When Pt3Hf2 in No. 63 is calculated with PBEsol, the unit cell volume (20 atoms) is 343.5 Å³ and the volume per atom is 17.18 Å³.
When CoMn2S5O in No. 8 is calculated with r²SCAN+rVV10, the unit cell volume is 302.3 Å³ and the number of formula units Z is 2.
When AlFeMn2 in No. 51 is calculated with r²SCAN, the unit cell volume (Z = 2) is 106.2 Å³.
When ZnCuO2 in No. 59 is calculated with PBEsol, the unit cell volume (Z = 2) is 75.91 Å³ and the volume per atom is 9.489 Å³.